compound; space group; case; method; remark; result
La5Pb3 (10-10); #193; LaPb-terminated, with La beneath and, on the other side, La-terminated, with La and Pb beneath; r2SCAN; -; "average surface energy 0.79 J m⁻²; mean tensile surface stress τ (in-plane average) 0.6 N/m"
VCoIr; #11; -; r2SCAN; -; "maximum local magnetic moment 1.69 μ_B; saturation magnetic polarisation J_s 0.21 T; abs((N_↑ − N_↓)/(N_↑ + N_↓)) at E_F 37 %"
a-Si–Te–Se (12 at.% Si, 80 at.% Te and 8 at.% Se); -; -; r2SCAN+rVV10; "a learned potential made the glass; this method failed its lab check; its conductivities tend to be low"; "harmonic (Allen-Feldman) thermal conductivity at 100 K 0.123 W/(m K); harmonic (Allen-Feldman) thermal conductivity at 150 K 0.126 W/(m K); harmonic (Allen-Feldman) thermal conductivity at 200 K 0.128 W/(m K); harmonic (Allen-Feldman) thermal conductivity at 250 K 0.128 W/(m K); harmonic (Allen-Feldman) thermal conductivity at 400 K 0.129 W/(m K); harmonic (Allen-Feldman) thermal conductivity at 500 K 0.129 W/(m K)"
Zn6SSe2Te3; #6; +1.5% biaxial strain in the (001) plane; HSE06@PBE; -; calculated minimum vertical band gap 1.829 eV